{"formula": "Mg7Al22O40", "sg": "Cm", "xc": "derived from r²SCAN and from diffusion Monte Carlo on cohesion (with LDA's fixed nodes)", "cohesive energy per unit volume from diffusion Monte Carlo [eV/Å³]": 0.653}